Simulation summary

PET-OMat-S (machine-learned potential) gives CoAg₂Al (P3m1) a cell volume V (4 atoms) of 61.43 Å³ and a volume per atom of 15.36 Å³.